OsBr6F2 (P21/c) by r²SCAN+rVV10 -> volume of the conventional unit cell (18 atoms) 478.8 Å³
tetragonal TeSe (P4/mmm) by GGA-PBEsol -> volume of the unit cell (2 atoms) 53.07 Å³
trigonal In2CuAg2Ni (P3m1) by GGA-PBEsol -> cell volume (6 atoms) 96.36 Å³
triclinic Cu2MnP2O8 (P-1) by r²SCAN+U -> conventional cell volume (13 atoms) 154.7 Å³, volume per atom 11.90 Å³
Mg2PN3 (Cmc21) by r²SCAN -> volume of the unit cell 258.7 Å³, number of atoms in the cell 24, volume per atom 10.78 Å³
InB5N3P3 (Amm2) by DFT-LDA -> unit cell volume (Z = 2) 310.0 Å³
ZnMn3N antiperovskite by GGA-PBEsol -> unit cell volume 51.77 Å³, number of formula units Z 1
tetragonal TaZrScO6 (P4_2nm) by MACE-MPA-0 (machine-learned potential) -> cell volume V (18 atoms) 226.3 Å³